Calculated properties

According to r2SCAN+rVV10, Y4NCl6 (Pbam, #55) has a net magnetic moment of 0.46 μB/formula unit.

At the HSE06 level, Al2V2O7 (C2/c, #15) (remark: the magnetic order is undecided) shows a total magnetic moment of 2.00 μB/formula unit.

According to PBE, V7Pd (Pm-3, #200) has a magnetic moment per formula unit of 0.00 μB.

At the LDA level, MgFeO2 (Pmmm) shows a total spin moment of 0.00 μB per formula unit.

According to PBEsol, CaPtSi (P-6m2, #187) has a total magnetic moment of 0.00 μB/formula unit.

At the r2SCAN+rVV10 level, tetragonal Ba2YCu3O6 shows a net magnetic moment of 0.00 μB/formula unit.

According to r2SCAN+rVV10, BiScS3 (P2_1/m, #11) has a magnetic moment of 0.00 μB/formula unit.

According to r2SCAN, LaMoN3 (R3c, #161) has a magnetic moment of 0.00 μB per formula unit.

At the r2SCAN level, MnAuIn (F-43m, #216) shows a magnetic moment of 4.12 μB/formula unit.

According to PBE, BaSnSiS4 (Ama2, #40) has a magnetic moment per formula unit of 0.00 μB.

According to r2SCANh, AlB2-type vanadium diboride (P6/mmm, #191) has a magnetic moment of 0.08 μB/formula unit.

According to HSE06, Ba2TiRuO6 (Fm-3m) has a magnetic moment of 2.0 μB/formula unit.